Computed values

| Crystal | Symmetry | System | measured | Functional | Remark | Theoretical E_gap [eV] |
|---|---|---|---|---|---|---|
| Sc4GeSe3 | Cmmm, #65 | - | - | HSE06 | - | 0.0 |
| GaUCl6 | C2/m, #12 | - | - | HSE06 | - | 2.3 |
| Ba4HoPt3O12 | C2/m, #12 | - | - | HSE06 | 4f levels left out | 0.0 |
| MgGeP2 | P-4m2, #115 | -1.5% uniaxial strain along [100] | unstrained MgGeP2 (sphalerite, F-43m): band gap = 2.0 eV | HSE03 | - | 0.7 |
| NaKBr2 | Fm-3m, #225 | - | - | r2SCAN | - | 4.1 |
| MoAs23Te24Se23Br | P1, #1 | - | - | r2SCAN+rVV10 | - | 0.5 |
| In2SeS | P2/m, #10 | - | - | DD-RSH-CAM | - | 1.1 |
| Cs4O | I41/amd, #141 | - | - | rev-vdW-DF2 | - | 0.0 |